Simulation summary

r2SCAN predicts that Ba3Al2Pb2 (Immm) has a volume of the unit cell of 516.8 Å³, a number of formula units Z of 2 and a volume per atom of 36.91 Å³. r²SCAN+U gives Cu<sub>2</sub>WO<sub>5</sub> (#12) a volume of the unit cell (32 atoms) of 431.7 Å³. PBEsol gives TiSnTe (#156) a volume of the unit cell of 68.51 Å³, a number of atoms in the cell of 3 and a volume per atom of 22.84 Å³. r2SCAN predicts that Sc<sub>9</sub>HfZr<sub>2</sub> (#123) has a volume of the unit cell of 289.4 Å³ and a number of formula units Z of 1. LDA predicts that Tl<sub>3</sub>BrI<sub>2</sub> (#123) has a volume of the unit cell (Z = 1) of 195.1 Å³. r²SCAN+D3 gives CuHg<sub>3</sub> (#193) a volume of the unit cell (8 atoms) of 171.8 Å³. r2SCAN gives Tb<sub>2</sub>ScGe<sub>2</sub> (#127) a volume of the unit cell (Z = 2) of 229.5 Å³ and a volume per atom of 22.95 Å³. PET-OMat-S (machine-learned potential) predicts that CoPd<sub>2</sub>InSb (#187) has a volume of the unit cell of 89.17 Å³, a number of atoms in the cell of 5 and a volume per atom of 17.83 Å³. r2SCAN gives Ni<sub>9</sub>Ga<sub>2</sub>Sb (#123) a volume of the unit cell (Z = 1) of 138.7 Å³ and a volume per atom of 11.56 Å³. r²SCAN+U gives NiMnIO<sub>6</sub> (#15) a volume of the unit cell (Z = 4) of 385.9 Å³. PET-MAD-S 1.6 (machine-learned potential) gives WMoN2 (P63/mmc) a volume of the unit cell (8 atoms) of 80.16 Å³. r²SCAN+rVV10 predicts that Sc2CS (R-3m) has a volume of the unit cell (hexagonal axes) of 181.7 Å³, a number of atoms in the cell of 12 and a volume per atom of 15.14 Å³. PBEsol predicts that Mg3Zn2S5 (I4/mmm) has a volume of the unit cell of 335.2 Å³, a number of atoms in the cell of 20 and a volume per atom of 16.76 Å³. r2SCAN gives Sr<sub>5</sub>Cd (#123) a volume of the unit cell (Z = 1) of 290.3 Å³. MACE-MPA-0 (machine-learned potential) gives Ta<sub>6</sub>OsRu (#12) a volume of the unit cell of 544.4 Å³, a number of atoms in the cell of 32 and a volume per atom of 17.01 Å³. PBEsol gives NaNbO3 (R3c) a volume of the unit cell (hexagonal axes) of 357.6 Å³ and a number of atoms in the cell of 30. r2SCAN predicts that ScMgPd<sub>2</sub>Ga<sub>2</sub> (#164) has a volume of the unit cell (Z = 1) of 100.4 Å³. r²SCAN+rVV10 gives CdInIBr4 (C2/m) a volume of the unit cell of 1104 Å³ and a number of atoms in the cell of 28. HSE06 gives ordered BeGeAs<sub>1.5</sub>P<sub>0.5</sub> (#5) a volume of the unit cell (16 atoms) of 305.6 Å³. PET-OMat-S (machine-learned potential) predicts that Ce<sub>4</sub>CuPt<sub>3</sub>In<sub>2</sub> (#38) has a volume of the unit cell (20 atoms) of 462.9 Å³. r2SCAN gives Cr<sub>4</sub>Rh<sub>3</sub>Ir<sub>2</sub> (#12) a volume of the unit cell of 245.3 Å³ and a number of formula units Z of 2. PBEsol predicts that TaN (#189) has a volume of the unit cell of 67.14 Å³ and a number of formula units Z of 3. PBEsol predicts that Tl<sub>2</sub>TaSBr<sub>5</sub> (#107) has a volume of the unit cell (18 atoms) of 524.5 Å³. PBEsol gives Fe5Al2Si (Fmmm) a volume of the unit cell (Z = 4) of 346.2 Å³ and a volume per atom of 10.82 Å³.